Compound, Space group, Method, Remark, Result
monoclinic ordered Sb2S0.5Se1.5Te, Cm, rev-vdW-DF2, -, unit cell volume (20 atoms) 567.1 Å³; volume per atom 28.36 Å³
AgAlTe2, Fdd2, r²SCAN, -, unit cell volume 981.8 Å³; number of formula units Z 8; volume per atom 30.68 Å³
PbHfSe3, P-1, r²SCAN, doubtful: two programs disagree under PBEsol, unit cell volume 286.8 Å³; number of formula units Z 2
monoclinic Ba3CdPd3Si2Zn3, Cm, GGA-PBEsol, -, unit cell volume (Z = 2) 571.4 Å³; volume per atom 23.81 Å³